Calculated properties

Ag2 Cd1 S2 Se2 Si1 (C2) by HSE06 with independent particles => ε$_∞$ (HSE06-IPA) 5.84, α at 248 nm based on the HSE06 electronic structure 56.55 per μm
Cu2 Mg1 Si1 Te4 (I-42m) by HSE06 with independent particles => ε$_∞$ (HSE06-IPA) 7.88, α at 248 nm based on the HSE06 electronic structure 90.86 per μm